GaSb0.489As0.511 in F-43m, random alloy by HSE06 => calculated band gap 0.89 eV
Ba6AsP3 in R3, holes by HSE06 + SOC => Seebeck coefficient at 900 K (doping 1e+18 per cm³) 792 μV/K, Seebeck coefficient at 900 K (doping 1e+19 per cm³) 605 μV/K, Seebeck coefficient at 900 K (doping 1e+20 per cm³) 407 μV/K, Seebeck coefficient at 900 K (doping 1e+21 per cm³) 211 μV/K